Simulation summary

Task: estimate the HISS result for Nb2MoCo (Fm-3m) (remark: another spin order may be lower).
Answer: net magnetic moment 1.26 μB per formula unit

Q: What does HSE06 give for TiNi7 (P-6m2)?
A: The net magnetic moment is 3.52 μB per formula unit.

Q: What does HSE06+D3 give for Na2PdS2 (Cmc21)?
A: The net magnetic moment is 0.00 μB per formula unit.

Task: estimate the PBEsol result for SrRuFeO6 (P-31m) (remark: not the ground state).
Answer: net magnetic moment 2.80 μB per formula unit

Task: estimate the r2SCAN result for Rb2La2PuO6 (C2/m).
Answer: net magnetic moment 4.00 μB per formula unit

Task: estimate the r2SCAN result for CoZn2 (I4/mmm).
Answer: net magnetic moment 0.00 μB per formula unit

Task: estimate the r2SCAN result for RuAl2 (I4/mmm).
Answer: net magnetic moment 0.00 μB per formula unit

Task: estimate the r2SCAN result for MgNpRuO6 (Pmmm).
Answer: net magnetic moment 0.00 μB per formula unit

Task: estimate the HISS result for MnNiGa (P6_3/mmc).
Answer: net magnetic moment 4.32 μB per formula unit

Q: What does r²SCAN+rVV10 give for Sr2BeBr6 (C2)?
A: The net magnetic moment is 0.00 μB per formula unit.

Q: What does r²SCAN+U give for CaLa2NiO6 (Cmc21)?
A: The net magnetic moment is 4.0 μB per formula unit.

Q: What does r2SCAN give for V7Mn6Fe2 (P4/mmm)?
A: The net magnetic moment is 4.54 μB per formula unit.

Task: estimate the r2SCAN result for Fe4Ni5Pt3 (Cmm2).
Answer: net magnetic moment 16.66 μB per formula unit

Task: estimate the r2SCAN result for Ba2PN3 (Cmcm).
Answer: net magnetic moment 0.00 μB per formula unit

Task: estimate the r²SCAN+rVV10 result for chalcopyrite silver gallium diselenide.
Answer: net magnetic moment 0.00 μB per formula unit

Q: What does r2SCAN give for Ca4P6N12S (I-43m)?
A: The net magnetic moment is 0.00 μB per formula unit.

Q: What does PBEsol+U+SOC give for dicesium plutonium hexachloride (P-3m1)?
A: The net magnetic moment is 3.67 μB per formula unit.

Q: What does OFR2 give for hauerite (manganese disulfide) (remark: in its own antiferromagnetic order)?
A: The net magnetic moment is 0.00 μB per formula unit.

Task: estimate the r2SCAN result for AgZn2IrO4 (P-3m1).
Answer: net magnetic moment 0.00 μB per formula unit

Q: What does HSEsol give for BaGd2ZnO5 (Pnma) (remark: in its own antiferromagnetic order)?
A: The net magnetic moment is 0.00 μB per formula unit.

Q: What does r2SCAN give for TmCu3I3Cl3 (C2/m) (remark: 4f moments left out)?
A: The net magnetic moment is 0.00 μB per formula unit.

Q: What does LDA+U give for Mg2ZnCoF8 (P-1) (remark: another spin order may be lower)?
A: The net magnetic moment is 3.0 μB per formula unit.

Task: estimate the r2SCAN result for DyRe2SiC (Cmcm) (remark: 4f moments left out).
Answer: net magnetic moment 0.00 μB per formula unit

Task: estimate the r2SCAN result for YPd5Hg2 (I4/mmm).
Answer: net magnetic moment 0.00 μB per formula unit

Task: estimate the LDA result for CoPt4Ni3 (P4mm) (remark: another spin order may be lower).
Answer: net magnetic moment 4.67 μB per formula unit

Q: What does r²SCAN+rVV10 give for Cu3NbTe4 (I-42m)?
A: The net magnetic moment is 0.00 μB per formula unit.

Q: What does r²SCANh give for BeCdSi2As4 (I-4)?
A: The net magnetic moment is 0.00 μB per formula unit.

Q: What does r2SCAN give for Lu3Hf2Bi3 (P6_3/mcm)?
A: The net magnetic moment is 0.00 μB per formula unit.

Task: estimate the r2SCAN result for Mg2PtIn (P6_3/mmc).
Answer: net magnetic moment 0.00 μB per formula unit

Task: estimate the r²SCAN+rVV10 result for KNaTe (Pnma).
Answer: net magnetic moment 0.00 μB per formula unit

Q: What does LDA give for CeRu2Sb2 (I4/mmm) (remark: another spin order may be lower)?
A: The net magnetic moment is 0.71 μB per formula unit.

Q: What does r²SCAN+D4 give for PtSeS (P212121)?
A: The net magnetic moment is 0.00 μB per formula unit.